With hybrid DFT (HSE06), we obtain for C3CrTiW [P3m1, #156] a conventional cell volume (Z = 1) of 58.68 Å³ and a volume per atom of 9.780 Å³.

With DFT (r2SCAN), we obtain for Au7Pd2 [P-31m, #162] a conventional cell volume of 152.6 Å³ and a number of atoms in the cell of 9.